First-principles data

MgCa2Se3 (space group Immm, No. 71) | r2SCAN meta-GGA | isochoric heat capacity (50 K): 46.8 J/(mol K) | isochoric heat capacity (100 K): 101.4 J/(mol K) | isochoric heat capacity (200 K): 134.4 J/(mol K) | isochoric heat capacity (298 K): 142.2 J/(mol K) | isochoric heat capacity (600 K): 147.6 J/(mol K) | isochoric heat capacity (1000 K): 148.8 J/(mol K)